{"formula": "TiRuIrAl", "sg": "P4mm", "case": "+2% axial strain along [110] at fixed cross-section", "xc": "DFT-r2SCAN", "remark": "without LO-TO splitting", "ω_max(Γ) [cm-1]": 407}
{"formula": "BaSrZrRuO6", "sg": "Pmmm", "xc": "DFT-PBEsol", "remark": "doubtful", "density of states within about 0.2 eV of the Fermi energy [states/eV per atom]": 0.411, "spin polarization near EF [%]": 2.86, "largest atomic spin magnetic moment [Bohr magnetons]": 0.724}
{"formula": "IrOs2O6", "sg": "P42/mnm", "xc": "DFT-r2SCAN", "D_calc [g/cc]": 11.60, "atomisation energy per atom [eV atom⁻¹]": 5.53, "N(EF) [per eV per atom]": 0.484}
{"formula": "LiAlO2", "sg": "I-42d", "case": "element: Li, temperature: 1200, vacancies: 2", "xc": "PET-MAD, by classical dynamics", "log₁₀ D*(Li) (value or upper bound, 1200 K, 2% Li vacancies, uMLIP MD) [cm²/s]": -6.17, "log₁₀ of the MD-simulated 1200 K Li ionic conductivity σ (Li vacancy fraction 2%, universal MLIP, may be an upper limit) [S/cm]": -1.38}
{"formula": "CdAl2Bi2", "sg": "Cmmm", "xc": "MACE-MPA-0 (machine-learned potential)", "atomic volume [Å^3/atom]": 27.6}
{"formula": "MgMoN2", "sg": "P63/mmc", "xc": "DFT-PBEsol", "frequency of the lowest Γ-point optical mode (negative values denote imaginary frequencies) [cm-1]": 122.4, "direction-averaged lattice contribution to the thermal conductivity at 300 K [W m⁻¹ K⁻¹]": 54.91, "κL perpendicular to c at 300 K [W m⁻¹ K⁻¹]": 68.11, "κph ∥ c at 300 K [W m⁻¹ K⁻¹]": 28.50, "mean phonon thermal conductivity κph at 300 K, excluding phonon-isotope scattering [W m⁻¹ K⁻¹]": 67.62}
{"formula": "LiAuSn", "sg": "P63/mmc", "xc": "r²SCAN with the coupling to phonons", "Sommerfeld constant γ from r2SCAN [mJ/(mol K²)]": 3.10}
{"formula": "Si_(1−x)Ge_x (x = 10%) doped with 10^19.45 cm⁻³ B and grown at 425 °C", "xc": "r²SCAN", "remark": "in holes, at the solubility limit", "log10 of the maximum achievable doping in cm⁻³": 17.72}